| Crystal | Space group | System | Theory | Remark | Result |
|---|---|---|---|---|---|
| CsLi2Br3 | P-4m2 | - | DFT-r2SCAN | - | volume 30.0 Å³ per atom |
| Sr3Te2S | I4/mmm | H interstitial (H_i) | r²SCAN+rVV10 with HSE06 band edges | - | transition level above valence band (+1/-1) 1.36 eV; transition level below conduction band (+1/-1) 1.14 eV |
| velikite (Cu2HgSnS4) | - | +1% uniaxial strain parallel to [110] | DFT-PBEsol | - | lowest optical phonon at the zone centre (negative if imaginary) 44.60 cm⁻¹ |
| Na2AgSb | Cmcm | - | DFT-r2SCAN | - | shear modulus 16 GPa; Young's modulus 40 GPa |
| Ca3La3Al2GaSi3 | C2 | - | PET-OMat-S (machine-learned potential) | - | transverse speed of sound in a polycrystal 2.808 km/s; elastic Debye temperature 311.1 K |
| YLuSi2 | Pm | - | DFT-r2SCAN | - | density 6.388 g/cm³; mean distance to the nearest neighbour 2.698 Å; mean distance from Y to its 7 nearest neighbours 2.970 Å; mean distance from Lu to its 7 nearest neighbours 2.963 Å |
| CsKAg2Te2 | P-3m1 | - | PET-OMAD-S (machine-learned potential) | - | bulk modulus 25 GPa |
| K4ScNp3O12 | Im-3m | - | DFT-r2SCAN | - | electron density of states mass 4.5 m_e; effective density of conduction states at 300 K 2.4e+20 per cm³; distance to the next conduction band of its spin 0.00 eV; hole mass 6.7 m_e; hole density of states mass 5.1 m_e; effective density of valence states at 300 K 2.9e+20 per cm³ |
| mullite-type BiMn2O5 | - | - | r²SCAN+D4 | in its own antiferromagnetic order | magnetic moment 0.00 μB per atom |
| K3AgU3S8 | R-3m | - | r²SCAN+rVV10 | - | volume 26.9 Å³ per atom |
| La2AgSi3 | Imm2 | - | DFT-r2SCAN | - | elastic constant (C11) 113 GPa; elastic constant (C12) 60.7 GPa; elastic constant (C13) 53.2 GPa; elastic constant (C22) 149 GPa; elastic constant (C23) 52.1 GPa; elastic constant (C33) 191 GPa |
| Ga2Al3O8 | C2/m | - | DFT-r2SCAN | - | density 4.57 g/cm³; energy above competing phases 93 meV/atom; cohesive energy 5.62 eV/atom; states at Fermi level 0.25 per eV per atom |
| YPSe2S2 | P-1 | - | r²SCAN+rVV10 shifted to the HSE06 gap | - | refractive index at long wavelengths 2.45; electronic permittivity 5.99; refractive index at 589 nm 2.60; birefringence at long wavelengths 0.161; birefringence at 589 nm 0.182; onset of direct absorption at 1 per μm 3.01 eV |
| W4La metallic glass | - | - | DFT-r2SCAN | a learned potential made the glass; the alloy has partly unmixed | Kubo-Greenwood resistivity at 300 K 151 μΩ cm |
| Ca2W2N5 | C2/m | - | DFT-r2SCAN | - | nearest neighbours (W–N) 1.77 Å; nearest neighbours (Ca–N) 2.32 Å |
| VIr | Cmcm | - | DFT-r2SCAN | - | bulk modulus 294 GPa |